At the r²SCAN level, IrZn3 [I4/mmm] shows a cell volume of 217.1 Å³, a number of atoms in the cell of 16 and a volume per atom of 13.57 Å³. According to MACE-MPA-0 (machine-learned potential), lithium hexafluorotantalate [R-3] has a cell volume (hexagonal axes) of 387.4 Å³ and a number of atoms in the cell of 24.